First-principles data

[DFT (LDA)] Ir4PdSc5 in P4/mmm, No. 123, (110) surface, 6.7 Å thick film (remark: doubtful: it includes the strain energy of another functional's geometry): surface energy σ = 2.29 J/m^2
[r²SCAN+rVV10] BiIn2S4 in P4/nnc, No. 126, 300 K: lattice thermal conductivity κL in the a direction = 1.8 W/mK, lattice thermal conductivity along the b axis = 1.8 W/mK, lattice thermal conductivity along [001] = 2.9 W/mK
[r²SCAN+rVV10] non-crystalline Sn0.57In0.22Zn0.11Ga0.1O1.73 (remark: a learned potential made the glass): specific mass = 6.55 g cm⁻³
[DFT-PBEsol] Be2RuSi in P4/mmm, No. 123, (110) surface: electron work function = 4.95 eV
[r²SCAN+rVV10] C8H12CuN2O8S2 in P2_1/c, No. 14: distance between the nearest nitrogen and copper atoms = 1.95 Å
[DFT-PBEsol] As2Cs5Cu in R-3m, No. 166: Debye temperature derived from elastic moduli = 114.1 K
[DFT-r2SCAN] AgNiSbS3 in P212121: electron effective mass along c = 1.2 m0, electron m* (∥ a) = 1.3 m0, electron effective mass along the b axis = 1.6 m0
[DFT-HSE06] SZr in I4_1md, No. 109, (001) surface, outermost layer Zr, subsurface S, from the bulk band edges: surface electron affinity (EA) = 4.29 eV
[MACE-MPA-0 (machine-learned potential)] HfN in P6_3/mmc, No. 194, initial space group P63/mmc: arithmetic mean of the Voigt and Reuss shear moduli = 147.3 GPa, VRH Young's modulus = 374.0 GPa, elastic stiffness c11 = 478.3 GPa, elastic stiffness c12 = 166.5 GPa, elastic stiffness c13 = 153.8 GPa, elastic stiffness c33 = 534.2 GPa; vs expt.: HfN (Fm-3m): Young's modulus = 420 GPa (ceramic, 298 K, 5% porosity); HfN (rock salt, Fm-3m): shear modulus = 174 GPa
[G0W0+BSE] Ba2O5RbTa in Immm, No. 71: EB of the lowest-lying direct exciton = 0.825 eV, lowest optically allowed excitonic transition energy = 4.671 eV, refractive index at 589 nm including excitonic effects = 2.070
[DFT-HSE06] Mo2NiPt in P2/m, No. 10, superlattice period 2 + 2: heat of formation = -0.10 eV/atom
[the study of a defect in DD-RSH-CAM (with r²SCAN+rVV10's lattice and size correction)] AcSCl in R-3m, S vacancy: DD-RSH-CAM acceptor transition level of the defect relative to the valence band maximum = 4.55 eV, depth of the deepest CTL from the closest band edge (DD-RSH-CAM functional) = 1.74 eV, anion vacancy donor level below the conduction band minimum (DD-RSH-CAM) = 1.30 eV
[DFT-r2SCAN] CuNi2Sr in R-3m, No. 166: relative change in magnetic moment per unit volumetric strain, (dM/M)/(dV/V) = 7.48, bulk modulus under hydrostatic loading = 71.8 GPa
[DFT-PBEsol] Au4N2Ti3 in P-3m1, No. 164: heat of formation = -0.98 eV/atom
[r²SCAN shifted to the HSE06 gap] HoNaO8SeW in I-4, No. 82: refractive index perpendicular to the c axis at 589 nm = 1.95, index of refraction for c-polarized light (589 nm) = 1.94
[r²SCAN+rVV10 with HSE06 band edges] cubic SrTl(110)/trigonal CaZn2P2(10-11) interface (remark: this method failed a lab check: a barrier's change between two metals on one substrate): Schottky barrier height for electrons = 0.591 eV, Schottky barrier height for holes = 0.905 eV
[r²SCAN with HSE06 band edges] BaMgAsF in P4/nmm, Nd on Ba's site (remark: further charges may be stable; 4f levels left out): (+/0) level relative to the valence band maximum = 1.96 eV, (+/0) level's depth below the conduction band minimum = 0.24 eV
[DFT-HSE06] Hf3O3N2 in Cmcm, Hf vacancy, site 4c at 0 0.19 0.25: (2+/+) level relative to the valence band maximum = 1.59 eV, (2+/+) level's depth below the conduction band minimum = 2.99 eV, (+/0) level relative to the valence band maximum = 1.90 eV, (+/0) level's depth below the conduction band minimum = 2.68 eV, (0/4-) level relative to the valence band maximum = 2.32 eV, (0/4-) level's depth below the conduction band minimum = 2.25 eV
[PET-MAD-S 1.6 (machine-learned potential)] NNaSr in Cmcm, No. 63: lowest optical phonon frequency at Γ (imaginary shown as negative) = -117.5 cm-1
[DFT-HSE06] Ag2CuS4Sb in I-4, No. 82, in the unit cell of Ag2CuAsS4: calculated band gap = 1.11 eV
[r²SCAN+rVV10] Cl6CsHfRb in P-31c, No. 163: calculated minimum direct band gap with spin-orbit coupling = 4.63 eV
[PBEsol+DMFT at 600 K with a fixed double counting, paramagnetic] CMn2Si in P6_3/mmc, No. 194, double counting: fixed, bands: pbesol, kelvin: 600: PM-state E_gap (DMFT) = 0.0 eV, m*/m_band (DMFT) = 3.30, linear specific-heat coefficient γ (DMFT, per f.u.) = 70.4 mJ/(mol K²), largest long-lived local moment along one axis in paramagnetic DMFT = 1.30 Bohr magnetons, max. local √⟨m_z²⟩ (DMFT) = 2.27 Bohr magnetons
[r²SCAN+rVV10] Cs3I6KNa2 in C2/m, No. 12: average QTAIM atomic volume of Cs = 41.2 Å3, average QTAIM atomic volume of K = 22.5 Å3, average QTAIM atomic volume of Na = 11.2 Å3, average QTAIM atomic volume of I = 61.1 Å3
[r²SCAN with spin–orbit coupling] S3Se2Sr6Te in C2/m, No. 12, hole transport: Seebeck coefficient S at T = 300 K and doping concentration 1e+18 cm⁻³ = 460 μV/K, Seebeck coefficient S at T = 300 K and doping concentration 1e+19 cm⁻³ = 269 μV/K, Seebeck coefficient S at T = 300 K and doping concentration 1e+20 cm⁻³ = 113 μV/K, Seebeck coefficient S at T = 300 K and doping concentration 1e+21 cm⁻³ = 26 μV/K